{"compound": "YNi6Zn6", "space_group": "Immm", "method": "r²SCAN", "volume-normalized absorption cross section of a small nanosphere in water (400–700 nm) [μm²/μm³]": 18, "volume-normalized absorption cross section of a small nanosphere in water (700–1350 nm) [μm²/μm³]": 3.8}
{"compound": "CaMg2Au2In2", "space_group": "R-3m", "method": "r²SCAN", "volume-normalized absorption cross section of a small nanosphere in water (400–700 nm) [μm²/μm³]": 26, "volume-normalized absorption cross section of a small nanosphere in water (700–1350 nm) [μm²/μm³]": 5.0}
{"compound": "Rh3InSnS2", "space_group": "R-3m", "method": "r²SCAN", "volume-normalized absorption cross section of a small nanosphere in water (400–700 nm) [μm²/μm³]": 15, "volume-normalized absorption cross section of a small nanosphere in water (700–1350 nm) [μm²/μm³]": 3.6}
{"compound": "Sc2Ni2Rh4C", "space_group": "I4/mmm", "method": "r²SCAN", "volume-normalized absorption cross section of a small nanosphere in water (400–700 nm) [μm²/μm³]": 12, "volume-normalized absorption cross section of a small nanosphere in water (700–1350 nm) [μm²/μm³]": 3.9}
{"compound": "La8PtAg2", "space_group": "C2/m", "method": "r²SCAN", "volume-normalized absorption cross section of a small nanosphere in water (400–700 nm) [μm²/μm³]": 21, "volume-normalized absorption cross section of a small nanosphere in water (700–1350 nm) [μm²/μm³]": 3.7}
{"compound": "Pd4Cu2Au5", "space_group": "C2/m", "method": "r²SCAN", "volume-normalized absorption cross section of a small nanosphere in water (400–700 nm) [μm²/μm³]": 20, "volume-normalized absorption cross section of a small nanosphere in water (700–1350 nm) [μm²/μm³]": 5.1}
{"compound": "NiRhIr2", "space_group": "I-4m2", "method": "r²SCAN", "volume-normalized absorption cross section of a small nanosphere in water (400–700 nm) [μm²/μm³]": 6.9, "volume-normalized absorption cross section of a small nanosphere in water (700–1350 nm) [μm²/μm³]": 1.8}
{"compound": "LaYRuCu", "space_group": "F-43m", "method": "r²SCAN", "volume-normalized absorption cross section of a small nanosphere in water (400–700 nm) [μm²/μm³]": 16, "volume-normalized absorption cross section of a small nanosphere in water (700–1350 nm) [μm²/μm³]": 5.8}
{"compound": "Ag4InAl2", "space_group": "P3m1", "method": "r²SCAN", "volume-normalized absorption cross section of a small nanosphere in water (400–700 nm) [μm²/μm³]": 9.3, "volume-normalized absorption cross section of a small nanosphere in water (700–1350 nm) [μm²/μm³]": 2.9}
{"compound": "BaMgIn2Ga2", "space_group": "P-3m1", "method": "r²SCAN", "volume-normalized absorption cross section of a small nanosphere in water (400–700 nm) [μm²/μm³]": 13, "volume-normalized absorption cross section of a small nanosphere in water (700–1350 nm) [μm²/μm³]": 4.3}
{"compound": "Y2RuSnC", "space_group": "P4/mmm", "method": "r²SCAN", "volume-normalized absorption cross section of a small nanosphere in water (400–700 nm) [μm²/μm³]": 17, "volume-normalized absorption cross section of a small nanosphere in water (700–1350 nm) [μm²/μm³]": 7.2}
{"compound": "Mg4Pt7Si6", "space_group": "Im-3m", "method": "r²SCAN", "volume-normalized absorption cross section of a small nanosphere in water (400–700 nm) [μm²/μm³]": 10, "volume-normalized absorption cross section of a small nanosphere in water (700–1350 nm) [μm²/μm³]": 2.1}
{"compound": "La3Ni4Zn4", "space_group": "Immm", "method": "r²SCAN", "volume-normalized absorption cross section of a small nanosphere in water (400–700 nm) [μm²/μm³]": 16, "volume-normalized absorption cross section of a small nanosphere in water (700–1350 nm) [μm²/μm³]": 4.5}
{"compound": "Sc4Mg3Al", "space_group": "R-3m", "method": "r²SCAN", "volume-normalized absorption cross section of a small nanosphere in water (400–700 nm) [μm²/μm³]": 21, "volume-normalized absorption cross section of a small nanosphere in water (700–1350 nm) [μm²/μm³]": 5.6}
{"compound": "ZrCuSi", "space_group": "I4/mmm", "method": "r²SCAN", "volume-normalized absorption cross section of a small nanosphere in water (400–700 nm) [μm²/μm³]": 13, "volume-normalized absorption cross section of a small nanosphere in water (700–1350 nm) [μm²/μm³]": 6.5}
{"compound": "Y8InSb3Te4", "space_group": "R-3m", "method": "r2SCAN+rVV10", "volume-normalized absorption cross section of a small nanosphere in water (400–700 nm) [μm²/μm³]": 13, "volume-normalized absorption cross section of a small nanosphere in water (700–1350 nm) [μm²/μm³]": 11}
{"compound": "SrScBi", "space_group": "I4/mmm", "method": "r2SCAN+rVV10", "volume-normalized absorption cross section of a small nanosphere in water (400–700 nm) [μm²/μm³]": 9.9, "volume-normalized absorption cross section of a small nanosphere in water (700–1350 nm) [μm²/μm³]": 6.8}
{"compound": "Mg2RhAg", "space_group": "Fm-3m", "method": "r²SCAN", "volume-normalized absorption cross section of a small nanosphere in water (400–700 nm) [μm²/μm³]": 25, "volume-normalized absorption cross section of a small nanosphere in water (700–1350 nm) [μm²/μm³]": 4.8}
{"compound": "LaNiCuGe2", "space_group": "P4/nmm", "method": "r²SCAN", "volume-normalized absorption cross section of a small nanosphere in water (400–700 nm) [μm²/μm³]": 18, "volume-normalized absorption cross section of a small nanosphere in water (700–1350 nm) [μm²/μm³]": 8.1}
{"compound": "Mg3In4Ga", "space_group": "C2/m", "method": "r²SCAN", "volume-normalized absorption cross section of a small nanosphere in water (400–700 nm) [μm²/μm³]": 5.5, "volume-normalized absorption cross section of a small nanosphere in water (700–1350 nm) [μm²/μm³]": 2.3}
{"compound": "Sc2Ru3Cu", "space_group": "R-3m", "method": "r²SCAN", "volume-normalized absorption cross section of a small nanosphere in water (400–700 nm) [μm²/μm³]": 11, "volume-normalized absorption cross section of a small nanosphere in water (700–1350 nm) [μm²/μm³]": 3.0}
{"compound": "BaIn3Ga", "space_group": "I4mm", "method": "r²SCAN", "volume-normalized absorption cross section of a small nanosphere in water (400–700 nm) [μm²/μm³]": 12, "volume-normalized absorption cross section of a small nanosphere in water (700–1350 nm) [μm²/μm³]": 4.8}
{"compound": "Zr6C2N", "space_group": "P42/mnm", "method": "r²SCAN", "volume-normalized absorption cross section of a small nanosphere in water (400–700 nm) [μm²/μm³]": 16, "volume-normalized absorption cross section of a small nanosphere in water (700–1350 nm) [μm²/μm³]": 8.2}
{"compound": "HoAgPb", "space_group": "P63mc", "method": "r²SCAN", "volume-normalized absorption cross section of a small nanosphere in water (400–700 nm) [μm²/μm³]": 12, "volume-normalized absorption cross section of a small nanosphere in water (700–1350 nm) [μm²/μm³]": 2.8}
{"compound": "C14 Laves phase ErTc2", "method": "r²SCAN", "volume-normalized absorption cross section of a small nanosphere in water (400–700 nm) [μm²/μm³]": 12, "volume-normalized absorption cross section of a small nanosphere in water (700–1350 nm) [μm²/μm³]": 3.0}
{"compound": "TiCu2P", "space_group": "I41/amd", "method": "r²SCAN", "volume-normalized absorption cross section of a small nanosphere in water (400–700 nm) [μm²/μm³]": 15, "volume-normalized absorption cross section of a small nanosphere in water (700–1350 nm) [μm²/μm³]": 5.9}
{"compound": "BiTiGeO6", "space_group": "P-31c", "method": "r²SCAN", "volume-normalized absorption cross section of a small nanosphere in water (400–700 nm) [μm²/μm³]": 12, "volume-normalized absorption cross section of a small nanosphere in water (700–1350 nm) [μm²/μm³]": 6.8}
{"compound": "Nb2Si", "space_group": "Pnma", "method": "r²SCAN", "volume-normalized absorption cross section of a small nanosphere in water (400–700 nm) [μm²/μm³]": 12, "volume-normalized absorption cross section of a small nanosphere in water (700–1350 nm) [μm²/μm³]": 4.2}
{"compound": "Sm2Ni2In", "space_group": "Cmmm", "method": "r²SCAN", "volume-normalized absorption cross section of a small nanosphere in water (400–700 nm) [μm²/μm³]": 18, "volume-normalized absorption cross section of a small nanosphere in water (700–1350 nm) [μm²/μm³]": 5.7}
{"compound": "CuSeS", "space_group": "P213", "method": "r²SCAN", "volume-normalized absorption cross section of a small nanosphere in water (400–700 nm) [μm²/μm³]": 12, "volume-normalized absorption cross section of a small nanosphere in water (700–1350 nm) [μm²/μm³]": 21}
{"compound": "Sr3Au2Ga3", "space_group": "Cmcm", "method": "r²SCAN", "volume-normalized absorption cross section of a small nanosphere in water (400–700 nm) [μm²/μm³]": 39, "volume-normalized absorption cross section of a small nanosphere in water (700–1350 nm) [μm²/μm³]": 6.6}
{"compound": "TiAg2", "space_group": "P6/mmm", "method": "r²SCAN", "volume-normalized absorption cross section of a small nanosphere in water (400–700 nm) [μm²/μm³]": 21, "volume-normalized absorption cross section of a small nanosphere in water (700–1350 nm) [μm²/μm³]": 3.7}